Calculated properties

As measured, ScSr2SbO6 (tetragonal) has a density of 5.49 g/cm³. DFT (r2SCAN) predicts that ScSr2SbO6 (I4/m, #87) has a ΔE_hull of 0.0 meV/atom, an E_coh of 5.68 eV atom⁻¹, a ρ of 5.58 g/cm^3 and a SOC-corrected formation energy of -2.959 eV atom⁻¹. r2SCAN+rVV10 predicts that SrEuAuSb (F-43m) has a ΔE_hull of 41 meV/atom, an E_coh of 3.79 eV atom⁻¹, a ρ of 8.00 g/cm^3 and a SOC-corrected formation energy of -1.037 eV atom⁻¹. r2SCAN+rVV10 gives Ag2TmErTe4 (Cmm2, #35) (remark: 4f levels left out) a ΔE_hull of 0.0 meV/atom, a ρ of 7.75 g/cm^3 and a SOC-corrected formation energy of -1.042 eV atom⁻¹. r2SCAN+rVV10 gives ReNa2Cl6 (R-3, #148) a ΔE_hull of 12 meV/atom, an E_coh of 3.50 eV atom⁻¹, a ρ of 3.42 g/cm^3 and a SOC-corrected formation energy of -1.479 eV atom⁻¹. DFT (r2SCAN) predicts that InGd3O6 (R-3, #148) has a ΔE_hull of 8 meV/atom, an E_coh of 6.40 eV atom⁻¹ and a ρ of 7.53 g/cm^3. r2SCAN+U gives CrTi3V2P6O24 (R3, #146) a ΔE_hull of 8 meV/atom and a ρ of 3.29 g/cm^3. DFT (r2SCAN) gives NaLi2AsS4 (Pmn21) a ΔE_hull of 11 meV/atom, an E_coh of 3.31 eV atom⁻¹ and a ρ of 2.29 g/cm^3. r2SCAN+rVV10 gives C24H8 (Cmc21) a ΔE_hull of 692 meV/atom, an E_coh of 5.75 eV atom⁻¹ and a ρ of 1.24 g/cm^3. r2SCAN+rVV10 predicts that C7H6ClNO5 (P2_1, #4) has a ΔE_hull of 194 meV/atom, an E_coh of 5.01 eV atom⁻¹ and a ρ of 1.86 g/cm^3. r2SCAN+rVV10 predicts that Sr8AuN2 (C2/m) has a ΔE_hull of 131 meV/atom, an E_coh of 3.05 eV atom⁻¹, a ρ of 3.25 g/cm^3 and a SOC-corrected formation energy of -0.416 eV atom⁻¹. r2SCAN+rVV10 gives Bi4SiTe7 (P-3m1, #164) a ΔE_hull of 76 meV/atom, an E_coh of 2.88 eV atom⁻¹, a ρ of 7.34 g/cm^3 and a SOC-corrected formation energy of -0.107 eV atom⁻¹. DFT (r2SCAN) predicts that Li3CmSe3 (R-3, #148) has a ΔE_hull of 15 meV/atom, an E_coh of 3.95 eV atom⁻¹, a ρ of 5.23 g/cm^3, a total magnetization of 0.00 μB per formula unit and a SOC-corrected formation energy of -1.644 eV atom⁻¹. r2SCAN+U+rVV10 predicts that Mn2AgRbBr6 (C2/c, #15) has a ΔE_hull of 103 meV/atom and a ρ of 3.95 g/cm^3. r2SCAN+U+rVV10 gives MnN2F4 (C2/m, #12) a ΔE_hull of 75 meV/atom and a ρ of 2.69 g/cm^3. DFT (r2SCAN) predicts that BeGeN2 (I-42d) has a ΔE_hull of 0.0 meV/atom, an E_coh of 5.07 eV atom⁻¹ and a ρ of 4.95 g/cm^3. r2SCAN+rVV10 predicts that SnHPO3 (stannous phosphite) (Cc, #9) has a ΔE_hull of 6 meV/atom, an E_coh of 4.65 eV atom⁻¹, a ρ of 3.94 g/cm^3 and a SOC-corrected formation energy of -1.661 eV atom⁻¹.